Computed values

OFR2 run on dicobalt silicide (Co2Si) (space group Pnma) finished: unit cell volume = 123.7 Å³, number of formula units Z = 4
DFT-LDA run on AlSn (space group P-6m2) finished: unit cell volume (2 atoms) = 47.52 Å³
CHGNet 0.3.0+D3(BJ) (machine-learned potential) run on LaNiO6I (space group P312) finished: unit cell volume = 122.0 Å³, number of formula units Z = 1
LAK run on Sn2Si3Ge5 (space group Imm2) finished: unit cell volume = 503.2 Å³, number of atoms in the cell = 20